Calculated properties

We ran DFT-r2SCAN on Al4MgSiAs6 [I-42d] and found that its volume of the conventional unit cell is 1103 Å³, its number of atoms in the cell is 48 and its volume per atom is 22.98 Å³. We ran r²SCAN+rVV10 on CaGe5P6Se18 [Pc] and found that its volume of the conventional unit cell (Z = 2) is 1501 Å³.